Simulation summary

FeTi3(PO4)6 (R3); r2SCAN+U; total spin moment: 8.00 μB/formula unit
LiCuS (P6_3/mmc); r2SCAN; magnetic moment per formula unit: 0.00 μB
Ti2VTc (Fm-3m); r2SCAN; net magnetic moment: 0.00 μB/formula unit
BaHfSb2 (R-3m); r2SCAN; magnetic moment: 0.00 μB per formula unit
cobalt monosilicide (CoSi) (Pnma); r2SCAN; magnetic moment per formula unit: 0.00 μB
Cr3Mn3As2 (C2); PBE (remark: another spin order may be lower); magnetic moment: 1.26 μB/formula unit
Yb4AuGa3 (Im-3m); r2SCAN+rVV10; total magnetic moment: 0.00 μB/formula unit
Cs6Tl4Ca5Cl20 (Imm2); r2SCAN+rVV10; total spin moment: 0.00 μB per formula unit
H2V2O5 (C2/m); r2SCAN+D3(BJ); total magnetization: 2.00 μB per formula unit
Nb3Co2RuSi3 (Amm2); optB88-vdW; magnetic moment: 0.00 μB/formula unit
Hg2Zn3O5 (P-3m1); r2SCAN+rVV10; total spin moment: 0.00 μB/formula unit
pentlandite nonacobalt octasulfide; r2SCAN+rVV10; total spin moment per formula unit: 0.00 μB